DFT results

Calculations on hieratite (K2SiF6) with PBE yield a unit-cell volume (36 atoms) of 568.3 Å³.
With r2SCAN, we obtain for WPd3 (I4/mmm) a unit-cell volume (Z = 2) of 118.7 Å³.
Calculations on SrLa2O4 (Fd-3m) with r2SCAN+rVV10 yield a unit-cell volume of 1089 Å³ and a number of atoms in the cell of 56.
Calculations on Li2SiO3 (C2/m) with r2SCAN0 yield a unit-cell volume of 175.7 Å³ and a number of formula units Z of 4.
Calculations on Hg2SeTe (I-42m, No. 121) with Stillinger-Weber (force field) yield a unit-cell volume of 986.7 Å³ and a number of formula units Z of 8.
Calculations on InTaN2 (P-6m2, No. 187) with r2SCAN yield a unit-cell volume (4 atoms) of 55.44 Å³.
With r2SCAN, we obtain for Ca3BN3 (P4/mmm, No. 123) a unit-cell volume (Z = 1) of 102.1 Å³ and a volume per atom of 14.58 Å³.
Calculations on double perovskite Rb2AgSbCl6 with PBE yield a unit-cell volume of 1241 Å³ and a number of atoms in the cell of 40.